First-principles data

PBEsol+DMFT gives rock-salt TiC (Fm-3m) a largest lasting moment of a d shell in the paramagnet of 0.037 μB, a largest instantaneous moment of a d shell of 1.484 μB and a mass enhancement of the quasiparticles of 1.037.

PBEsol+DMFT predicts that a Zn dopant on an In site (Zn_In) in antiperovskite Ni3InN (substitution level 1/8) has a largest lasting moment of a d shell in the paramagnet of 0.047 μB and a largest instantaneous moment of a d shell of 1.018 μB.

PBEsol+DMFT gives Ta2MnPt9 (P4/mmm) a largest lasting moment of a d shell in the paramagnet of 4.134 μB and a largest instantaneous moment of a d shell of 4.207 μB.

PBEsol+DMFT gives MgV2Cl6 (C2/m) (remark: not the ground state) a largest lasting moment of a d shell in the paramagnet of 2.969 μB and a largest instantaneous moment of a d shell of 3.046 μB.

PBEsol+DMFT predicts that Cr5Te6Se2 (C2/m) has a largest lasting moment of a d shell in the paramagnet of 3.381 μB and a largest instantaneous moment of a d shell of 3.606 μB.

PBEsol+DMFT predicts that the CrPd4(001) surface (I4/m) (7.7-Å-thick slab) (remark: not the ground state) has a largest lasting moment of a d shell in the paramagnet of 4.554 μB and a largest instantaneous moment of a d shell of 4.610 μB.

PBEsol+DMFT predicts that TiRuFeAl (I-4m2) has a largest lasting moment of a d shell in the paramagnet of 0.626 μB, a largest instantaneous moment of a d shell of 1.811 μB and a mass enhancement of the quasiparticles of 1.516.

PBEsol+DMFT predicts that a (110) film of IrCo2Al (about 7 Å thick, with Cu for the outermost Al) has a largest lasting moment of a d shell in the paramagnet of 0.871 μB, a largest instantaneous moment of a d shell of 1.643 μB and a mass enhancement of the quasiparticles of 1.870.

PBEsol+DMFT predicts that the Ir3Rh(111) surface (Pm-3m) (4.4-Å-thick slab) has a largest lasting moment of a d shell in the paramagnet of 0.169 μB, a largest instantaneous moment of a d shell of 1.303 μB and a mass enhancement of the quasiparticles of 1.065.

PBEsol+DMFT gives TaNbV2Al2 (Imm2) a largest lasting moment of a d shell in the paramagnet of 0.263 μB, a largest instantaneous moment of a d shell of 1.898 μB and a mass enhancement of the quasiparticles of 1.198.

PBEsol+DMFT gives a Sn dopant on a Ga site (Sn_Ga) (site 1 of 3) in FeGa (R-3m) (substitution level 1/13) a largest lasting moment of a d shell in the paramagnet of 1.824 μB and a largest instantaneous moment of a d shell of 2.311 μB.

PBEsol+DMFT predicts that TiFeCoSi (F-43m) (biaxially strained by +0.75% in the (001) plane) has a largest lasting moment of a d shell in the paramagnet of 0.501 μB, a largest instantaneous moment of a d shell of 1.696 μB and a mass enhancement of the quasiparticles of 1.780.

PBEsol+DMFT gives N substituting for O (site 1 of 4) in MoInO4 (P21/c) (1 in 32) a largest lasting moment of a d shell in the paramagnet of 0.827 μB and a largest instantaneous moment of a d shell of 1.692 μB.

PBEsol+DMFT predicts that TiZrBi (I4/mmm) has a largest lasting moment of a d shell in the paramagnet of 0.534 μB, a largest instantaneous moment of a d shell of 1.772 μB and a mass enhancement of the quasiparticles of 1.279.

PBEsol+DMFT predicts that ScTi2B4 (Immm) has a largest lasting moment of a d shell in the paramagnet of 0.110 μB, a largest instantaneous moment of a d shell of 1.561 μB and a mass enhancement of the quasiparticles of 1.101.

PBEsol+DMFT predicts that Mo4AlGeC2 (P-6m2) has a largest lasting moment of a d shell in the paramagnet of 0.105 μB and a largest instantaneous moment of a d shell of 1.745 μB.